## TbAl2Ge2 (P-3m1)
PBEsol+SOC results
remark: other calculations of this phase find no net moment
total magnetic moment: 5.70 μB per formula unit

## Yb4GdO5 (I4/mmm)
r²SCAN results
total spin moment per formula unit: 0.00 μB